Task: estimate the HSE06 + SOC result for the InGaAs (In fraction 0.625)/InAlAs (In fraction 0.5) heterojunction, pseudomorphic on InP(001).
Answer: electron barrier from the first layer into the second 0.595 eV, hole barrier from the first layer into the second 0.298 eV, calculated first layer's gap 0.536 eV and calculated second layer's gap 1.429 eV

Q: What does a dielectric-dependent hybrid + SOC give for the β-(Al0.25Ga0.75)2O3/β-AlGaO3 heterojunction, pseudomorphic on β-(Al0.25Ga0.75)2O3(001)?
A: The electron barrier from the first layer into the second is 0.512 eV, the calculated first layer's gap is 5.547 eV and the calculated second layer's gap is 6.190 eV.

Q: What does a dielectric-dependent hybrid + SOC give for the β-(In0.125Ga0.875)2O3/β-Al0.25In0.5Ga1.25O3 heterojunction, pseudomorphic on β-Al0.25In0.5Ga1.25O3(−201)?
A: The electron barrier from the first layer into the second is 0.136 eV, the calculated first layer's gap is 4.600 eV and the calculated second layer's gap is 4.548 eV.

Q: What does HSE06 + SOC give for Al0.4375Ga0.5625As/AlAs0.6875P0.3125 on GaAs(001)?
A: The electron barrier from the first layer into the second is -0.424 eV, the hole barrier from the first layer into the second is 0.438 eV, the calculated first layer's gap is 1.916 eV and the calculated second layer's gap is 1.930 eV.

Task: estimate the HSE06 + SOC result for the GaAs/AlGaAs (Al fraction 0.5) heterojunction, pseudomorphic on GaAs(001).
Answer: electron barrier from the first layer into the second 0.362 eV, hole barrier from the first layer into the second 0.290 eV, calculated first layer's gap 1.30 eV and calculated second layer's gap 1.96 eV
In experiments on the interface of GaAs with Al0.5Ga0.5As, the valence band offset is 0.21 eV (in size, optical).

Task: estimate the HSE06 + SOC result for Zn0.6875Cd0.3125Se/Zn0.8125Cd0.1875Se0.5625Te0.4375 on Zn0.8125Cd0.1875Se0.5625Te0.4375(001).
Answer: electron barrier from the first layer into the second 0.357 eV, hole barrier from the first layer into the second -0.414 eV, calculated first layer's gap 1.78 eV and calculated second layer's gap 1.72 eV

Q: What does a dielectric-dependent hybrid + SOC give for the Ba0.5Pb0.5HfO3/YIn0.5Lu0.5O3 heterojunction, pseudomorphic on PbSnO3(001) (remark: this method failed a lab check: barrier for electrons)?
A: The electron barrier from the first layer into the second is 1.607 eV.

Q: What does a dielectric-dependent hybrid + SOC give for the Ba0.5Pb0.5SnO3/SrZr0.75Hf0.25O3 heterojunction, pseudomorphic on Ba0.5Pb0.5SnO3(001) (remark: this method failed a lab check: barrier for electrons)?
A: The electron barrier from the first layer into the second is 2.629 eV.